DFT results

Compound & Symmetry & Theory & Total magnetic moment per atom [Bohr magnetons per atom] \\
\hline
tetragonal V$_5$Mn$_4$P$_4$ & I4/m & DFT (r2SCAN) & 0.00 \\
trigonal La$_9$In$_3$O$_2$ & P$\bar{3}$m1 & DFT (r2SCAN) & 0.00 \\